According to HSE06+D3, rhombohedral WSeS [R3m, no. 160] has a cell volume V (hexagonal axes, 9 atoms) of 159.8 Å³.
According to r2SCAN, triclinic Sc₂Hf₅O₁₃ [P1, no. 1] has a unit-cell volume of 225.4 Å³ and a number of atoms in the cell of 20.
At the PBE level, trigonal Cd₃Mg₃SSe₅ [P3m1, no. 156] shows a unit cell volume (12 atoms) of 332.3 Å³.
At the WC level, ScMo5 [C2/m] shows a volume of the conventional unit cell (Z = 2) of 192.3 Å³.
According to r2SCAN, monoclinic Sc₂Ta₃Ge₄ [P2₁/c, no. 14] has a unit cell volume (18 atoms) of 313.6 Å³.
At the r²SCAN+rVV10 level, orthorhombic Li₂CdSnS₄ [Pmn2₁, no. 31] shows a conventional cell volume (16 atoms) of 359.2 Å³ and a volume per atom of 22.45 Å³.
According to PET-MAD-S 1.6 (machine-learned potential), orthorhombic ZrNbMo₂Si₂ [Pmn2₁, no. 31] has a cell volume V of 194.3 Å³ and a number of atoms in the cell of 12.
At the vdW-DF-cx level, NbMn2 [P63/mmc] shows a cell volume V of 153.5 Å³ and a number of atoms in the cell of 12.
At the GFN1-xTB (tight binding) level, In2PAs [P-4m2] shows a cell volume V of 109.0 Å³, a number of atoms in the cell of 4 and a volume per atom of 27.24 Å³.
According to SevenNet-0 (machine-learned potential), trigonal Ga₆N₄PAs [P3m1, no. 156] (remark: doubtful: it relaxed to a cell whose proportions differ from the given one's by over 8%) has a unit cell volume of 174.3 Å³ and a number of formula units Z of 1.
At the PBE+D3(BJ) level, trigonal WNb₃S₇Se [P3m1, no. 156] shows a cell volume of 224.2 Å³, a number of atoms in the cell of 12 and a volume per atom of 18.68 Å³.
According to PET-OMAD-S (machine-learned potential), trigonal BaCaCd₂Ag₂ [P-3m1, no. 164] has a cell volume of 161.8 Å³, a number of formula units Z of 1 and a volume per atom of 26.97 Å³.